Computed values

Q: What does r2SCAN+rVV10 with HSE06 band edges give for substitutional S on the F site in Te2O3F2 (P-1, #2) (Wyckoff position 2i (0.18, 0.46, 0.71)) (remark: further charges may be stable)?
A: The free-to-bound emission linewidth at 300 K (electron capture in charge state 0) is 0.56 eV.

Task: estimate the r2SCAN meta-GGA result for Sr2InIrO6 (C2/m, #12).
Answer: second-order elastic constant C44 44.8 GPa, second-order elastic constant C55 74.5 GPa, second-order elastic constant C66 39.4 GPa, second-order elastic constant C15 -2.1 GPa, second-order elastic constant C25 -14.3 GPa and second-order elastic constant C35 -9.0 GPa

Q: What does r2SCAN meta-GGA give for RbK2LiH4 (Cmcm)?
A: The average Bader volume of Rb is 32.1 Å³, the average Bader volume of K is 23.1 Å³, the average Bader volume of Li is 4.3 Å³ and the average Bader volume of H is 20.6 Å³.

Task: estimate the r2SCAN meta-GGA result for SrAgIn4 (Cmcm, #63).
Answer: reflectivity for light of wavelength 450 nm 69 %, reflectivity for light of wavelength 550 nm 72 %, reflectivity for light of wavelength 633 nm 74 % and reflectivity for light of wavelength 650 nm 74 %